Computed values

formula, symmetry, system, experimental value, theory, remark, calculated Eg [eV]
Sr₃GeN₃, R3̄, -, -, hybrid DFT (HSE06), -, 0.79
Ag2InGaTe2Se2, C2, -, -, DD-RSH-CAM with spin-orbit coupling, -, 1.28
ZrRbS₂F, P2₁/m, -, -, hybrid DFT (HSE06), -, 2.62
Y₄CoRhPd intermetallic, P2/m, -, -, HSEsol+SOC, -, 0.00
GaGe₃Cl₇, C2/m, -, -, r²SCAN+rVV10, -, 2.39
Ge₂TeO₆, P3̄1m, -, -, hybrid DFT (HSE06), -, 3.06
Y3SbO7, P21/c, -, -, r²SCAN+rVV10, -, 2.52
Ag₃CuAl₂ intermetallic, -, "(110) film, thickness ≈ 9 Å, indices referred to the ordered cell", -, HISS, -, 0.00
Ti₄CN₃ (110) surface, P2/c, 7.6 Å thin film, -, DFT (r2SCAN), -, 0.00
ordered AlP₀.₅Sb₀.₅, I4̄2d, uniaxial [100] strain of -2.4%, -, M06-2X, -, 3.66
Tl₂MoCl₆ (thallium molybdenum chloride), I4/mmm, -, -, hybrid DFT (HSE06), -, 1.18
CuTa₂Sb₃ (copper tantalum antimonide), P4̄m2, -, -, hybrid DFT (HSE06), -, 0.00
ZnMn2O4, I41/a, -, "ZnMn2O4 (spinel, I41/amd): band gap = 1.7 eV (p-type)", hybrid DFT (HSE06), -, 2.45
Al₂Ga₂AsSb₃, P3m1, -, -, LAK, doubtful: so small a gap may close between the k-points, 0.03
In₂NpCl₈ (indium neptunium chloride), C2/m, -, -, hybrid DFT (HSE06), -, 2.93
NaNbO₃ (sodium niobium oxide), P4mm, sheared by +3.6% between the [001] and [110] axes, unstrained NaNbO3 (Pbcm): band gap = 3.26 eV, RS-DDH, -, 3.69
CsFe4Se4, Amm2, -, -, DFT (r2SCAN), -, 0.26
Ac₂CuUS₆ (actinium copper uranium sulfide), C2/m, -, -, hybrid DFT (HSE06), -, 1.78
Ni₇O₈ (nickel oxide), Cmmm, -, -, hybrid DFT (HSE06), -, 2.15
Ca₂Mg₂Bi₃ intermetallic, C2/m, -, -, hybrid DFT (HSE06), -, 0.52
AuCu₂Ag intermetallic, P4/mmm, -, -, AM05, -, 0.00
SrMg2Bi2, I4/mmm, "+2% biaxial strain in the (001) plane, other dimensions held", -, DFT (PBEsol), -, 0.00
ZrRb₂Cl₂Br₄, C2/m, uniaxial [010] strain of -1%, -, DD-RSH-CAM, -, 5.63
NaAgGa2O4, P-3m1, -, -, DFT (r2SCAN), -, 1.89
TiHf₃C₂Si₂, P3m1, -, -, HISS, -, 0.00
AlGaCaSe₂S₂, P2₁, "+1.6% biaxial strain in (010), no Poisson relaxation", -, Hartree-Fock, -, 8.77
SrPd₂Ge (strontium palladium germanide), R3̄m, -, -, DFT (r2SCAN), -, 0.00
Ag3ZnFe3F14, R-3m, -, -, hybrid DFT (HSE06), -, 1.32
PbC₂NH₈I₂Br, P1, -, -, optB86b-vdW, -, 1.76
C₉H₄Cl₆O₄, P2₁, -, -, hybrid DFT (HSE06), -, 4.94
RuAl₇ intermetallic, P4/mmm, -, -, r²SCAN-L, -, 0.00
Cu4Al3, R3, -, "Cu4Al3 (monoclinic): band gap = 0 eV (metallic, no gap)", HISS, -, 0.00